Simulation summary

compound; space group; theory; remark; result
BaCuN; C2/c; PBE; -; volume of the conventional unit cell (36 atoms) 757.4 Å³
MgMnCu4Al2; P4/mmm; PBEsol; not the ground state; "volume of the conventional unit cell 104.8 Å³; number of formula units Z 1; volume per atom 13.10 Å³"
ZrFe₁₀Si₂; Immm; r2SCAN; -; "volume of the conventional unit cell 323.7 Å³; number of formula units Z 2"
AgNiAsCl; R3m; PBEsol; -; volume of the conventional unit cell (hexagonal axes, 12 atoms) 208.0 Å³
TiGeMoO₆; C2/m; r²SCAN+U; -; "volume of the conventional unit cell 373.3 Å³; number of formula units Z 4; volume per atom 10.37 Å³"
Fe₃As; P6₃/mmc; PBEsol; -; volume of the conventional unit cell (Z = 2) 91.69 Å³
Hg₅ZnSe₂Te₄; P3m1; PBEsol; -; "volume of the conventional unit cell 377.6 Å³; number of atoms in the cell 12; volume per atom 31.47 Å³"
Y₂Ir₂Cu; Immm; r2SCAN; -; volume of the conventional unit cell (Z = 2) 195.0 Å³
CdGeP₂; P4̄m2; SevenNet-0 (machine-learned potential); -; volume of the conventional unit cell (4 atoms) 92.67 Å³
ScSbTi₄O₁₁; Cm; MACE-MPA-0+D3(BJ) (machine-learned potential); -; volume of the conventional unit cell (34 atoms) 411.6 Å³
LuSc3C3; R3c; PBEsol; -; "volume of the conventional unit cell (hexagonal axes, 42 atoms) 568.3 Å³; volume per atom 13.53 Å³"
Pd₂MnSn; Fm3̄m; r²SCANh; -; "volume of the conventional unit cell 261.8 Å³; number of atoms in the cell 16"
Ba₃In₂(PO₄)₄; P2₁/c; r2SCAN; -; "volume of the conventional unit cell 708.0 Å³; number of formula units Z 2"
Co2PtTe6; P-31m; PBEsol; -; volume of the conventional unit cell (Z = 1) 202.9 Å³
Hf₂Ti₇; Amm2; PBE; -; "volume of the conventional unit cell 332.2 Å³; number of formula units Z 2"
kotoite (Mg₃(BO₃)₂); -; revPBE+D3; -; "volume of the conventional unit cell 205.3 Å³; number of formula units Z 2"